Computed values

Within DFT-r2SCAN, the (201) VTi3N4 surface [Cmmm, orthorhombic] (outermost layer VTi3N4, subsurface VTi3N4) is found to have a moment within spheres of topmost atoms (V) of 1.36 μB.